Simulation summary

NpSn₃ [P4/mmm, No. 123], +0.5% equibiaxial strain in (100) | DFT (PBEsol) | density of states within about 0.4 eV of the Fermi energy 1.780 states/eV per atom | largest on-site spin moment 3.671 μ_B | E_strain 0.383 meV per atom | ⟨σ_∥⟩ (tension positive) 0.539 GPa [experiment: unstrained NpSn3 (AuCu3 type, Pm-3m): ordered moment = 0.29 μB (for Np, from Mössbauer effect, not neutrons)]
AsPtY [P6₃/mmc, No. 194], neutral arsenic on the platinum site, 36-site supercell | r2SCAN+SOC | density of states within about 0.4 eV of the Fermi energy 0.295 states/eV per atom
GeTa [Cmmm, No. 65] | r2SCAN+SOC | density of states within about 0.4 eV of the Fermi energy 0.601 states/eV per atom
AlSb₆Y₅ [R3, No. 146] | DFT (r2SCAN) | density of states within about 0.4 eV of the Fermi energy 0.154 states/eV per atom
ordered NbVSi₂As₁.₅P₀.₅ [I4mm, No. 107] | r2SCAN+SOC | density of states within about 0.4 eV of the Fermi energy 0.240 states/eV per atom
B2 CoGa [Pm-3m] | DFT (r2SCAN) | density of states within about 0.4 eV of the Fermi energy 0.578 states/eV per atom
Nb4BC [Fdd2] | DFT (PBEsol) | density of states within about 0.4 eV of the Fermi energy 0.633 states/eV per atom | formation energy referenced to the Pnnm phases of Nb₂C and Nb₂B -6.908 meV per atom
O₇Sr₃Ta₂ [I4/mmm, No. 139], bismuth incorporated on the tantalum sublattice, 1 in every 4 substituted | DFT (PBEsol) | density of states within about 0.4 eV of the Fermi energy 0.287 states/eV per atom
ordered AlP₀.₅As₀.₅ [C2/m, No. 12], neutral missing arsenic atom, 32-site supercell | DFT-LDA | density of states within about 0.4 eV of the Fermi energy 0.159 states/eV per atom
AgBa₄Rh₂ [I4̄2d, No. 122], platinum incorporated on the silver sublattice, 1 in every 4 substituted | DFT (PBEsol) | density of states within about 0.4 eV of the Fermi energy 0.454 states/eV per atom
ordered BaMg₀.₅Cd₀.₅Zn₂Au₂ [C2/m, No. 12], cell parameters taken from Ba₂MgInAu₄Zn₄ | vdW-DF2 | density of states within about 0.4 eV of the Fermi energy 0.442 states/eV per atom
ZrTi2PdO [I4/mcm] | DFT (r2SCAN) | density of states within about 0.4 eV of the Fermi energy 0.762 states/eV per atom
As₂BiPt₂Sb [P2₁, No. 4] | MN15-L | density of states within about 0.4 eV of the Fermi energy 0.183 states/eV per atom
Mg₃Rh₄Ti [P4/mmm, No. 123], copper incorporated on the rhodium sublattice, 1 in every 16 substituted | r2SCAN+D3(BJ) | density of states within about 0.4 eV of the Fermi energy 0.322 states/eV per atom
phi-AgIn2 [I4/mcm] | HSEsol (remark: doubtful) | density of states within about 0.4 eV of the Fermi energy 0.315 states/eV per atom
Heusler AlCo₂Ti [Fm3̄m, No. 225], zirconium incorporated on the titanium sublattice, 1 in every 8 substituted | DFT (PBEsol) | density of states within about 0.4 eV of the Fermi energy 0.581 states/eV per atom | spin polarisation of the electronic states near the Fermi level 37.28 % | total spin magnetic moment of the cell 7.713 μ_B | largest on-site spin moment 0.577 μ_B